Computed values

## Sr₂SnSb₂ (P4/mbm)
r2SCAN+rVV10 results
theoretical density: 5.53 g/cc

## VNbP2 (Pmc21)
r²SCAN results
theoretical density: 5.716 g/cc
mean distance to the closest neighbouring atom: 2.406 Å
a: 3.288 Å
b-axis lattice constant: 6.263 Å
lattice parameter c: 5.807 Å
mean bond length between the Nb site and its 10 nearest neighbours: 2.724 Å

## Y₂In₂Se (R3̄m)
r²SCAN results
theoretical density: 5.77 g/cc
energy relative to competing phases: 245 meV atom⁻¹
cohesive energy Ec: 4.05 eV/atom
DOS(EF): 0.58 per eV per atom

## TaW₈ (I4/mmm)
r²SCAN results
theoretical density: 18.91 g/cc
energy relative to competing phases: 0 meV atom⁻¹
cohesive energy Ec: 8.02 eV/atom
DOS(EF): 0.35 per eV per atom

## Fe₃Ni (P4/mmm)
r²SCAN results
theoretical density: 8.12 g/cc
energy relative to competing phases: 43 meV atom⁻¹
cohesive energy Ec: 4.68 eV/atom
DOS(EF): 0.64 per eV per atom

## CrPtGa (P3m1)
r²SCAN results
theoretical density: 11.69 g/cc
mean distance to the closest neighbouring atom: 2.594 Å
a: 4.373 Å
lattice parameter c: 5.436 Å
mean bond length between the Pt site and its 14 nearest neighbours: 2.886 Å

## orthorhombic YTiO₃
r2SCAN+U results
theoretical density: 5.28 g/cc
energy relative to competing phases: -42 meV atom⁻¹

## YZrCo₆ (R3m)
r²SCAN results
theoretical density: 7.94 g/cc
energy relative to competing phases: 46 meV atom⁻¹
cohesive energy Ec: 4.90 eV/atom
DOS(EF): 1.08 per eV per atom

## CoSc9Al2Ta3Nb9O48 (P1)
r²SCAN results
theoretical density: 5.43 g/cc
energy relative to competing phases: 24 meV atom⁻¹
cohesive energy Ec: 6.93 eV/atom

## Al₂B (P3̄m1)
r2SCAN+D3(BJ) results
theoretical density: 2.580 g/cc
mean distance to the closest neighbouring atom: 2.169 Å
a: 3.352 Å
lattice parameter c: 4.283 Å
mean bond length between the B site and its 6 nearest neighbours: 2.169 Å

## Ti₅Ge (P2₁/m)
r²SCAN results
theoretical density: 5.23 g/cc
energy relative to competing phases: 46 meV atom⁻¹
cohesive energy Ec: 4.84 eV/atom
DOS(EF): 0.60 per eV per atom

## ZnSc₂O₄ spinel
r²SCAN results
theoretical density: 4.38 g/cc
energy relative to competing phases: 40 meV atom⁻¹
cohesive energy Ec: 6.15 eV/atom

## GdTi₁₄Ge₁₆TaO₄₈ (R3)
r2SCAN+U+rVV10 results
theoretical density: 4.38 g/cc
energy relative to competing phases: 156 meV atom⁻¹

## K₃Bi₃Ti₄V₂O₁₈ (P2)
r²SCAN results
theoretical density: 5.60 g/cc
energy relative to competing phases: 34 meV atom⁻¹
cohesive energy Ec: 5.50 eV/atom

## a-Si₀.₈La₀.₂O₀.₇₀₆N₀.₇₉₆
r2SCAN+rVV10 results
remark: a learned potential made the glass
density (d): 3.708 g/cc
elastic modulus: 129.286 GPa
mean cationic coordination number ⟨CN⟩: 4.573
mean bond length ⟨d⟩: 1.959 Å
per-atom formation energy: -2.083 eV/atom

## Pt₂CuGa (I4/mmm)
r²SCAN results
theoretical density: 15.60 g/cc
energy relative to competing phases: -30 meV atom⁻¹
cohesive energy Ec: 5.04 eV/atom
DOS(EF): 0.24 per eV per atom